Calculated properties

Formula & Space group & System & Method & Remark & Calculated band gap [eV] \\
\hline
RbHoO2 & R-3m & - & HSE06 & 4f levels left out & 5.10 \\
CsK2Cu2Cl7 & I4/mmm & - & HSE06 & - & 0.30 \\
Y0.246Ho0.754N & Fm-3m & disordered solid solution & HSE06 & 4f levels left out & 0.95 \\
CoH2Br2 & C2/m & - & HSE06 & - & 3.53 \\